First-principles data

Compound  Symmetry  Theory  Remark  Result
Ir$_{6}$Co$_{2}$Fe  P$\bar{3}$1m  SevenNet-l3i5 (machine-learned potential)  not the ground state  unit cell volume (9 atoms) 121.6 Å³; volume per atom 13.51 Å³
Sn$_{8}$AuCo  C222  PBEsol  -  conventional cell volume 463.0 Å³; number of atoms in the cell 20